DFT results

We ran r2SCAN on rhombohedral Mg9 N3 Sc4 [R-3m] and found that its cell volume (hexagonal axes) is 892.8 Å³ and its number of atoms in the cell is 48.
When Cu3Zr8N12 [R-3m] is calculated with r2SCAN, the unit-cell volume (hexagonal axes) is 950.8 Å³, the number of atoms in the cell is 69 and the volume per atom is 13.78 Å³.